{"compound": "AcRhPN", "space_group": "P4/nmm", "method": "r²SCAN", "total DOS at the Fermi energy calculated with SOC [per eV per atom]": 0.47}
{"compound": "YSc3Au2", "space_group": "Pmc21", "method": "r²SCAN", "total DOS at the Fermi energy calculated with SOC [per eV per atom]": 0.57}
{"compound": "HfPd4Au3", "space_group": "P4/mmm", "method": "r²SCAN", "total DOS at the Fermi energy calculated with SOC [per eV per atom]": 0.23}
{"compound": "WMoPt4", "space_group": "P4/mmm", "method": "r²SCAN", "total DOS at the Fermi energy calculated with SOC [per eV per atom]": 0.61}
{"compound": "Sc4Pd3Pt", "space_group": "R-3m", "method": "r²SCAN", "total DOS at the Fermi energy calculated with SOC [per eV per atom]": 0.61}
{"compound": "NbV2Ir", "space_group": "P42/mmc", "method": "r²SCAN", "total DOS at the Fermi energy calculated with SOC [per eV per atom]": 0.57, "cohesive energy including spin-orbit coupling [eV per atom]": 5.96}
{"compound": "Ba2NiIrZn6", "space_group": "R-3m", "method": "r²SCAN", "total DOS at the Fermi energy calculated with SOC [per eV per atom]": 0.25}
{"compound": "Sc2PtAuGe2", "space_group": "P3m1", "method": "r²SCAN", "total DOS at the Fermi energy calculated with SOC [per eV per atom]": 0.28}